Calculated properties

HSE06's gap, shifted by Allen-Heine-Cardona theory (PBEsol) and a learned potential's expansion (of a structure that only it relaxed) predicts that matlockite-type CaHCl has a calculated E_g(300 K) of 4.23 eV.